DFT results

tetragonal LaMn₂GeSi (I4mm) (+0.5% isotropic strain within the (001) plane) was studied in DFT-PBEsol, where its perpendicular strain ε⊥ along the (001) normal equals -0.538 %. orthorhombic CdBe₄S₂Se₃ (Imm2) was studied in DFT (r2SCAN), where its average electron effective mass equals 0.45 m_0. The (011̄2) face of rhombohedral FeAlF₆ (R3̄) (terminated by F over 2 F, from the bulk band edges) was studied in r2SCAN+U, where its CBM depth below vacuum equals 7.47 eV. Cu3MoAsSe3 (Pma2) was studied in SCAN, where its total magnetic moment per atom equals 0.00 μB per atom. Within DFT (r2SCAN), YNi2Si2 (P4/nmm) is found to have a zz component of the Y electric-field-gradient tensor in its principal axis system of 2.92 ×10²¹ V/m² and an Y-site field-gradient asymmetry parameter of 0.00. Within DFT (r2SCAN), monoclinic V₃Si₂O₈ (P2₁/c) is found to have a bulk modulus of 138 GPa. Within DFT (r2SCAN), the (100) face of monoclinic Cs₂Na₃TlO₄ (P2₁/c) (terminated by Na over Na and 2 Cs, from the bulk band edges) is found to have a surface ionisation energy of 3.35 eV. TlCu2SnF8 (P-1) was studied in r2SCAN+U, where its average volume of thallium atoms by Bader partitioning equals 27.7 Å³, its average volume of copper atoms by Bader partitioning equals 11.8 Å³, its average volume of tin atoms by Bader partitioning equals 9.4 Å³ and its average volume of fluorine atoms by Bader partitioning equals 15.1 Å³. Within DFT (r2SCAN), WZn on a-Al₂O₃ (remark: a learned potential made the glass; this method failed a lab check: effective work function on HfO₂) is found to have a metal gate effective work function of 4.038 eV. Within DFT (r2SCAN), rhombohedral ScCd₂BiO₆ (R3) is found to have a lowest q = 0 optical phonon frequency ν_opt (minus sign if imaginary) of 93.34 cm^-1, a direction-averaged optical dielectric constant of 5.062 and a polarization-averaged long-wavelength refractive index of 2.250. K2NaP (P63/mmc) was studied in DFT (r2SCAN), where its ΔEf equals -0.41 eV/atom. Within DFT (r2SCAN), orthorhombic Li₂HgSiSe₂Te₂ (Fmm2) (remark: doubtful) is found to have an average electron effective mass of 0.20 m_0. Within DFT (r2SCAN), triclinic Mg₄TiSnO₈ (P1̄) (-1.5% biaxial strain parallel to (001), zero out-of-plane strain) is found to have a calculated direct gap Eg,dir of 3.232 eV. Within DFT (r2SCAN), the (11-20) surface of Al4RhF15 (R-3c) is found to have a surface ionisation energy of 8.68 eV. Within r2SCAN shifted to the HSE06 gap, orthorhombic KSr₂PuO₅ (Immm) is found to have a lowest photon energy with direct absorption coefficient α_dir ≥ 1 μm⁻¹ of 3.31 eV, a calculated absorption onset energy minus bandgap of 0.46 eV, a lowest photon energy with direct absorption coefficient α_dir ≥ 10 μm⁻¹ of 5.25 eV, an absorption coefficient at 589 nm from direct transitions of 0.00 per μm and an ideal solar cell efficiency for a 0.5 μm thick absorber with direct absorption only of 1.4 %. Within mBEEF, tetragonal Sc₂TiZn (P4/mmm) is found to have a ΔEf of -0.13 eV/atom.